Computed values

Sr3B2S6 (space group C2/c) was studied in HSE06 hybrid DFT, where its optical dielectric constant equals 4.10, its refr. index equals 2.03, its linear birefringence equals 0.182, its normal-incidence reflectivity from ε_∞ equals 0.115 and its α_el equals 31.3 Å³ per formula unit.